crystal, symmetry, theory, remark, result
MgLi2Cl4, Imma, r2SCAN meta-GGA, -, magnetic moment 0.00 μB per formula unit
CoZnC4N4Se4, I-4, r2SCAN meta-GGA, another spin order may be lower, M_tot 3.00 μB per formula unit
Sr2ScReO6, Fm-3m, optB86b-vdW, doubtful; another spin order may be lower, magnetic moment 0.70 μB/formula unit
Ga4As3P, P-43m, r2SCAN meta-GGA, -, magnetic moment 0.00 μB per formula unit
VSn2LiRb4O7, R3m, r2SCAN+rVV10, -, net magnetic moment 0.00 μB/formula unit
GaTlO3, P6_3/mmc, r2SCANh, -, net magnetic moment 0.00 μB per formula unit
HfH, P4_2/mmc, DFT (PBEsol), -, net magnetic moment 0.00 μB/formula unit
PtNa4H4, I4/m, r2SCAN+rVV10, -, net magnetic moment per f.u. 0.47 μ_B
Rh4BaAs12, Im-3, r2SCAN meta-GGA, -, magnetic moment per formula unit 0.00 μB
PdV3Sb3, P3_112, r2SCAN+rVV10, -, total magnetic moment 0.1 μB/formula unit
ReSi3P3, Pm, r2SCAN meta-GGA, -, magnetic moment 0.00 μB per formula unit
Cu2Pt2H, Fd-3m, r2SCAN meta-GGA, -, net moment per formula unit 0.00 μB